First-principles data

We ran DFT-HSE06 on Pb3Sn3S4Se2 (P3m1) (remark: doubtful: the cells may differ in a second way, such as a distortion that only some of them made, so their differences needn't come from the stated change) and found that its cell volume V is 320.0 Å³ and its number of formula units Z is 1.

We ran SevenNet-0 (machine-learned potential) on NaBiO2 (R-3m) and found that its cell volume V (hexagonal axes) is 186.9 Å³ and its number of atoms in the cell is 12.

We ran DFT (LDA) on PbSnSe2 (#25) and found that its cell volume V is 106.3 Å³, its number of atoms in the cell is 4 and its volume per atom is 26.57 Å³.

We ran optB88-vdW on Al4TeSeS2 (#156) and found that its cell volume V is 201.5 Å³, its number of formula units Z is 1 and its volume per atom is 25.19 Å³.

When Al24Ge5TcO48 (P2/m) is calculated with PBE0, the cell volume V (78 atoms) is 775.3 Å³ and the volume per atom is 9.940 Å³.

We ran PET-MAD-S 1.6+D3(BJ) (machine-learned potential) on As2Te3 (#12) and found that its cell volume V (10 atoms) is 283.3 Å³.

When Sr2Au2SbAs (#187) is calculated with r2SCAN+rVV10, the cell volume V is 156.4 Å³ and the number of atoms in the cell is 6.

When BaZnGa2Ge (#119) is calculated with SOGGA, the cell volume V (Z = 2) is 211.6 Å³ and the volume per atom is 21.16 Å³.

When AlBiO3 (#12) is calculated with DFT (LDA), the cell volume V (20 atoms) is 235.6 Å³ and the volume per atom is 11.78 Å³.

When Au (#229) is calculated with SCAN, the cell volume V is 34.83 Å³ and the number of atoms in the cell is 2.

When wolframite-type InVO4 is calculated with DFT-PBEsol, the cell volume V is 131.4 Å³, the number of formula units Z is 2 and the volume per atom is 10.95 Å³.

When TiNiSi4 (#166) is calculated with MS0, the cell volume V (hexagonal axes, Z = 3) is 263.0 Å³.

We ran DFT-PBEsol on Y4HfZr3O14 (#166) and found that its cell volume V (hexagonal axes) is 849.6 Å³ and its number of formula units Z is 3.

When GaAlO3 (#31) is calculated with MACE-MPA-0 (machine-learned potential), the cell volume V is 149.1 Å³ and the number of atoms in the cell is 10.

When CaSb2F12 (#2) is calculated with rVV10, the cell volume V is 222.9 Å³ and the number of atoms in the cell is 15.

When PuCoGa (P-62m) is calculated with DFT-r2SCAN, the cell volume V is 155.7 Å³, the number of atoms in the cell is 9 and the volume per atom is 17.30 Å³.

When FeCo4Ni (#191) is calculated with PET-OMat-S (machine-learned potential), the cell volume V is 66.88 Å³ and the number of formula units Z is 1.

When MgP4 (P21/c) is calculated with LAK, the cell volume V is 200.2 Å³ and the number of formula units Z is 2.

When MoO2 (#160) is calculated with rVV10, the cell volume V (hexagonal axes, Z = 3) is 103.9 Å³.

When B2 CoAl (Pm-3m) is calculated with DFT (LDA), the cell volume V (2 atoms) is 21.92 Å³.

We ran r2SCAN+rVV10 on TaAg3Po4 (P-43m) and found that its cell volume V (Z = 1) is 269.8 Å³ and its volume per atom is 33.73 Å³.

We ran r2SCAN+D3(BJ) on La2O2BrI (P4mm) and found that its cell volume V is 143.2 Å³ and its number of formula units Z is 1.

When Au3In3Sb2 (#25) is calculated with DFT-PBE, the cell volume V is 210.4 Å³ and the number of atoms in the cell is 8.

We ran DFT-r2SCAN on NaLaOsN4 (P21) and found that its cell volume V (14 atoms) is 269.6 Å³.

When BeTh4Zr2Cl12 (#2) is calculated with r2SCAN+rVV10, the cell volume V (19 atoms) is 525.0 Å³.

We ran DFT-PBEsol on ThNiSi (#109) and found that its cell volume V (Z = 4) is 226.4 Å³.

We ran DFT (LDA) on B2Al2P3Sb (#160) and found that its cell volume V (hexagonal axes) is 395.0 Å³, its number of atoms in the cell is 24 and its volume per atom is 16.46 Å³.

We ran MACE-MPA-0 (machine-learned potential) on PbGe3Te4 (#65) and found that its cell volume V is 468.0 Å³ and its number of formula units Z is 2.

When LaYRu2Ge2Si4 (#38) is calculated with HISS, the cell volume V (20 atoms) is 354.9 Å³.

We ran modified Tersoff (force field) on BC8 Si and found that its cell volume V is 289.8 Å³ and its number of atoms in the cell is 16.

We ran r2SCAN+rVV10 on CaSnO3 (#12) and found that its cell volume V (Z = 4) is 270.9 Å³.

We ran SevenNet-l3i5 (machine-learned potential) on Ge5Sn (#10) and found that its cell volume V is 306.4 Å³ and its number of formula units Z is 2.